According to r²SCAN shifted to the HSE06 gap, KCaVO4 [Cmcm] has an onset of direct absorption at 1 per μm of 5.30 eV, a calculated onset above band gap of 0.01 eV, an onset of direct absorption at 10 per μm of 5.58 eV, a direct absorption at 589 nm of 0.00 per μm and an efficiency of an ideal solar cell 0.5 μm thick by direct absorption of 0.0 %.
At the r²SCAN+U shifted to the HSE06 gap level, Sr2FeAlO5 [Cmc21] shows an onset of direct absorption at 1 per μm of 3.75 eV, a calculated onset above band gap of 0.10 eV, an onset of direct absorption at 10 per μm of 3.94 eV, a direct absorption at 589 nm of 0.00 per μm and an efficiency of an ideal solar cell 0.5 μm thick by direct absorption of 0.5 %.